DFT results

Formula, Space group, Theory, Result
IrAuSn4, P4/mmm, r²SCAN-L, conventional cell volume (6 atoms) 141.9 Å³
Ta3V14S32, P-3m1, DFT (r2SCAN), conventional cell volume 913.8 Å³; number of atoms in the cell 49
HfSiC2, P3m1, PET-MAD-S 1.6 (machine-learned potential), conventional cell volume (Z = 2) 104.7 Å³; volume per atom 13.09 Å³
Mg2Al, P6_3/mmc, PBEsol+D3, conventional cell volume 116.9 Å³; number of formula units Z 2
Ta5Ga3, I4/mcm, DFT (r2SCAN), conventional cell volume (Z = 4) 532.2 Å³
D022 TaAl3, -, CHGNet 0.3.0 (machine-learned potential), conventional cell volume 128.3 Å³; number of formula units Z 2
Mg4IrAuIn2, P-6m2, DFT (LDA), conventional cell volume 153.9 Å³; number of atoms in the cell 8
TaW2MoSe8, Pmm2, rev-vdW-DF2, conventional cell volume 250.2 Å³; number of atoms in the cell 12
CaLaIn4, F-43m, hybrid DFT (HSE06), conventional cell volume (24 atoms) 656.8 Å³; volume per atom 27.37 Å³
Pb4SnS4Te, R3m, r²SCAN+rVV10, conventional cell volume (hexagonal axes) 813.5 Å³; number of formula units Z 3
HfZr5Fe8In2, C2/m, DFT (PBEsol), conventional cell volume (32 atoms) 477.6 Å³
alpha-P4S3, -, optB86b-vdW, conventional cell volume 1346 Å³; number of atoms in the cell 56
cubic K2SnBr6, -, MACE-MPA-0 (machine-learned potential), conventional cell volume 1283 Å³; number of formula units Z 4
ZrSiGe2, R3m, DFT (PBE), "conventional cell volume (hexagonal axes, 12 atoms) 306.2 Å³"
LiCa3Ru2Ga6, R3m, DFT (r2SCAN), "conventional cell volume (hexagonal axes, Z = 3) 656.4 Å³"
Zr3In2N2, R-3m, DFT (r2SCAN), "conventional cell volume (hexagonal axes, 21 atoms) 355.3 Å³; volume per atom 16.92 Å³"
Ba2AgAuAs2, P-3m1, hybrid DFT (HSE06), conventional cell volume 333.0 Å³; number of formula units Z 2; volume per atom 27.75 Å³
Na3GdI2Br4, P2_1/c, DFT (r2SCAN), conventional cell volume 655.0 Å³; number of formula units Z 2
CuSnO3, P-1, DFT (r2SCAN), conventional cell volume 117.0 Å³; number of formula units Z 2; volume per atom 11.70 Å³
BiFeO3, R3c, SevenNet-l3i5 (machine-learned potential), "conventional cell volume (hexagonal axes, Z = 6) 388.2 Å³"
CaAu2SiS4, I222, DFT (r2SCAN), conventional cell volume (16 atoms) 374.9 Å³
GdNi, P6_3/mmc, DFT (PBE), conventional cell volume 87.80 Å³; number of atoms in the cell 4
Mg6Al2N, Fm-3m, hybrid DFT (HSE06), conventional cell volume (36 atoms) 655.2 Å³
HfNb4Mo, Amm2, r²SCAN+D3(BJ)-ATM, conventional cell volume 216.3 Å³; number of formula units Z 2
FeMoPBi, Pm, DFT (PBE), conventional cell volume 136.2 Å³; number of formula units Z 2
InGaAsSb, R3m, DFT (r2SCAN), conventional cell volume (hexagonal axes) 344.1 Å³; number of formula units Z 3
HfSn2GeO8, C2/m, DFT (r2SCAN), conventional cell volume 275.5 Å³; number of atoms in the cell 24
LaAsO3, R3m, DFT (PBEsol), "conventional cell volume (hexagonal axes, Z = 3) 299.0 Å³"
TiTa2VC4, P2/m, DFT (r2SCAN), conventional cell volume 83.20 Å³; number of atoms in the cell 8
Co3NiFe8, Pm-3m, DFT (PBEsol), conventional cell volume (12 atoms) 156.2 Å³
BeCdHg3S5, P1, DFT (PBEsol), conventional cell volume 224.4 Å³; number of atoms in the cell 10
CaCu4P2, R-3m, HSEsol, conventional cell volume (hexagonal axes) 305.1 Å³; number of formula units Z 3